First-principles data

| compound | symmetry | theory | remark | enthalpy of mixing ΔH_mix from the P-62m end members TaC and NbC [meV/atom] |
|---|---|---|---|---|
| TaNb2C3 | P-62c | LDA | doubtful: it includes the strain energy of another functional's geometry | -14.00 |